DFT results

HSE06 with spin–orbit coupling gives p-type transport in zavaritskite (bismuthyl fluoride) a thermoelectric power (TEP) at 600 K with doping of 1e+18 per cubic centimetre of 773 μV/K, a thermoelectric power (TEP) at 600 K with doping of 1e+19 per cubic centimetre of 574 μV/K, a thermoelectric power (TEP) at 600 K with doping of 1e+20 per cubic centimetre of 377 μV/K and a thermoelectric power (TEP) at 600 K with doping of 1e+21 per cubic centimetre of 184 μV/K.